Calculated properties

| formula | symmetry | functional | result |
|---|---|---|---|
| Ge2Sb2S2Te3 | Cm, monoclinic | PET-MAD-S 1.6 (machine-learned potential) | volume of the unit cell 542.3 Å³; number of atoms in the cell 18 |
| manganocolumbite (MnNb2O6) | - | r²SCAN+U | volume of the unit cell 425.2 Å³; number of atoms in the cell 36; volume per atom 11.81 Å³ |